Computed values

Crystal	Space group	Functional	Effective mass of holes within the layers [m₀]	Valence band DOS mass [m₀]	Effective valence band density of states (300 K) [cm^-3]	E(VB) − E(VB−1) in the spin channel of the valence-band maximum [eV]	Energy separation between the spin-up and spin-down valence-band maxima [eV]
orthorhombic PuIBrCl	Imm2, orthorhombic	r²SCAN+rVV10	7.0	7.1	4.7e+20	0.09	1.32
triclinic MnH10C8O12	P-1, triclinic	r²SCAN+U+rVV10	8.0	6.1	3.8e+20	0.19	0.35